Simulation summary

Q: What does PET-OMAD-S (machine-learned potential) give for WVSi<sub>2</sub> (Pmm2, orthorhombic)?
A: The volume of the conventional unit cell is 54.97 Å³, the number of formula units Z is 1 and the volume per atom is 13.74 Å³.

Q: What does PET-OMat-S (machine-learned potential) give for LiZnPS4 (I-4)?
A: The volume of the conventional unit cell is 307.7 Å³ and the number of formula units Z is 2.

Task: estimate the DFT-PBE result for rutile VO<sub>2</sub>.
Answer: volume of the conventional unit cell 59.83 Å³, number of formula units Z 2 and volume per atom 9.972 Å³

Task: estimate the SevenNet-0 (machine-learned potential) result for Zr<sub>4</sub>Ru<sub>2</sub>NiGa (R-3m, rhombohedral).
Answer: volume of the conventional unit cell (hexagonal axes) 428.4 Å³ and number of formula units Z 3

Task: estimate the DFT (r2SCAN) result for Mo<sub>3</sub>B<sub>4</sub> (Immm, orthorhombic).
Answer: volume of the conventional unit cell 134.5 Å³ and number of atoms in the cell 14

Q: What does WC give for Ag<sub>2</sub>Cu<sub>7</sub>Sn<sub>2</sub>Bi (P3m1, trigonal)?
A: The volume of the conventional unit cell (Z = 1) is 187.4 Å³.

Task: estimate the PET-MAD-S 1.6 (machine-learned potential) result for IrMoO5 (Pm).
Answer: volume of the conventional unit cell (7 atoms) 90.50 Å³

Q: What does DFT (r2SCAN) give for V<sub>3</sub>GaO (Cmcm, orthorhombic)?
A: The volume of the conventional unit cell is 249.2 Å³ and the number of atoms in the cell is 20.

Task: estimate the EAM (force field) result for Ti<sub>2</sub>W<sub>3</sub> (R-3m, rhombohedral).
Answer: volume of the conventional unit cell (hexagonal axes) 251.2 Å³, number of formula units Z 3 and volume per atom 16.75 Å³

Task: estimate the DFT (r2SCAN) result for MgRh2Al3 (Cmcm).
Answer: volume of the conventional unit cell (24 atoms) 416.9 Å³

Q: What does DFT-PBE give for TiIrSi<sub>4</sub> (R-3m, rhombohedral)?
A: The volume of the conventional unit cell (hexagonal axes, Z = 3) is 285.8 Å³.

Q: What does r2SCAN+rVV10 give for Ti<sub>5</sub>V<sub>3</sub>C<sub>2</sub>N<sub>2</sub> (Cm, monoclinic)?
A: The volume of the conventional unit cell (24 atoms) is 284.2 Å³.

Q: What does hybrid DFT (HSE06) give for Ca<sub>3</sub>CdO<sub>4</sub> (Pmmm, orthorhombic)?
A: The volume of the conventional unit cell is 108.5 Å³, the number of atoms in the cell is 8 and the volume per atom is 13.57 Å³.

Q: What does DFT-PBEsol give for Mg<sub>4</sub>LaZn (P4/mmm, tetragonal)?
A: The volume of the conventional unit cell (6 atoms) is 137.2 Å³ and the volume per atom is 22.87 Å³.

Task: estimate the DFT-PBE result for CsCl-type TaRu.
Answer: volume of the conventional unit cell 31.96 Å³, number of formula units Z 1 and volume per atom 15.98 Å³

Task: estimate the DFT (r2SCAN) result for Nd<sub>2</sub>CrO<sub>4</sub> (I4/mmm, tetragonal).
Answer: volume of the conventional unit cell (14 atoms) 195.2 Å³

Q: What does PET-OMat-S (machine-learned potential) give for AuNi<sub>6</sub>Al (P4/mmm, tetragonal)?
A: The volume of the conventional unit cell (8 atoms) is 95.21 Å³.

Task: estimate the OFR2 result for Be<sub>5</sub>Cu (F-43m, cubic).
Answer: volume of the conventional unit cell 203.8 Å³ and number of formula units Z 4

Q: What does DFT-PBE give for C<sub>3</sub>Si<sub>5</sub> (P3m1, trigonal)?
A: The volume of the conventional unit cell (Z = 1) is 94.20 Å³ and the volume per atom is 11.78 Å³.

Task: estimate the DFT-PBEsol result for V<sub>3</sub>Re (Fm-3m, cubic).
Answer: volume of the conventional unit cell (Z = 4) 211.2 Å³ and volume per atom 13.20 Å³

Task: estimate the DFT (r2SCAN) result for SrInNbO<sub>5</sub> (C2/c, monoclinic).
Answer: volume of the conventional unit cell (32 atoms) 478.1 Å³

Task: estimate the DFT (r2SCAN) result for TaCoCuGa (F-43m, cubic).
Answer: volume of the conventional unit cell (Z = 4) 211.2 Å³ and volume per atom 13.20 Å³

Q: What does DFT (LDA) give for Sb (Pm-3m)?
A: The volume of the conventional unit cell is 28.09 Å³, the number of atoms in the cell is 1 and the volume per atom is 28.09 Å³.

Q: What does r2SCAN+rVV10 give for Y<sub>3</sub>Zr<sub>2</sub>Sb<sub>3</sub> (P6<sub>3</sub>/mcm, hexagonal)?
A: The volume of the conventional unit cell (16 atoms) is 400.2 Å³.

Task: estimate the PET-OMat-S+D3(BJ) (machine-learned potential) result for GaAlP<sub>2</sub> (R3m, rhombohedral).
Answer: volume of the conventional unit cell (hexagonal axes) 242.6 Å³ and number of formula units Z 3

Q: What does PET-OMAD-S (machine-learned potential) give for double perovskite Ba<sub>2</sub>CaReO<sub>6</sub> (I4/m, tetragonal)?
A: The volume of the conventional unit cell (Z = 2) is 287.9 Å³.

Task: estimate the DFT (r2SCAN) result for KCuTe (P63/mmc).
Answer: volume of the conventional unit cell (Z = 2) 171.9 Å³

Q: What does AM05 give for ZrVN<sub>2</sub> (P-6m2, hexagonal)?
A: The volume of the conventional unit cell (Z = 1) is 40.05 Å³.

Q: What does PET-OMAD-S (machine-learned potential) give for Al<sub>2</sub>Ga<sub>2</sub>PSb<sub>3</sub> (Amm2, orthorhombic)?
A: The volume of the conventional unit cell is 423.6 Å³ and the number of formula units Z is 2.

Task: estimate the r2SCAN+rVV10 result for Na2TlGaSe4 (I-4).
Answer: volume of the conventional unit cell (16 atoms) 452.8 Å³

Task: estimate the r2SCAN+rVV10 result for In4Ga2N5As (P3m1).
Answer: volume of the conventional unit cell (12 atoms) 190.8 Å³

Task: estimate the r2SCAN+rVV10 result for TlTaO3 (P-31c).
Answer: volume of the conventional unit cell 336.6 Å³ and number of formula units Z 4